Simulation summary

BiClTe on antimonene | HSE06 with r²SCAN's spin-orbit shift | theoretical lower sheet's gap: 1.47 eV | theoretical upper sheet's gap: 1.54 eV
phosphorene on MoSSe | HSE06 with r²SCAN's spin-orbit shift | theoretical lower sheet's gap: 1.938 eV | theoretical upper sheet's gap: 1.554 eV